DFT results

| compound | symmetry | theory | result |
|---|---|---|---|
| RbPb3Cl7 | C2/m | r2SCAN+rVV10 | conduction-band effective mass 17° off the bc-plane normal 0.35 mₑ; electron effective mass along the b axis 0.53 mₑ; me* at 17° from c 1.9 mₑ |
| RbK2CrO4 | Fmm2 | r2SCAN+U | electron effective mass along the b axis 4.0 mₑ; a-axis electron effective mass 5.1 mₑ; electron effective mass me* along the c direction 26 mₑ |
| RbLuSiS4 | Pnma | r2SCAN+rVV10 | electron effective mass along the b axis 0.54 mₑ; electron effective mass me* along the c direction 0.79 mₑ |
| Sr2Cu(AsO4)2 | C2/m | DFT (r2SCAN) | electron effective mass along the b axis 4.5 mₑ; a-axis electron effective mass 10 mₑ |
| C44H28LiN4 | P-1 | r2SCAN+rVV10 | electron effective mass at 15° from c* 8.4 mₑ; conduction-band effective mass 28° off the bc-plane normal 20 mₑ |
| C2H8N8O6Sr | C2/c | r2SCAN+rVV10 | conduction-band effective mass 8° off the bc-plane normal 17 mₑ; electron effective mass along the b axis 21 mₑ; me* at 8° from c 40 mₑ |
| BaLa2Ge2S8 | Cc | r2SCAN+rVV10 | electron effective mass at 4° from c* 0.74 mₑ; electron effective mass along the b axis 2.9 mₑ; electron mass 4° off the a-axis 3.5 mₑ |
| Rb2MgFeH6 | P-3m1 | DFT (r2SCAN) | electron mass m* in the basal (ab) plane 2.1 mₑ; electron effective mass me* along the c direction 1.1 mₑ |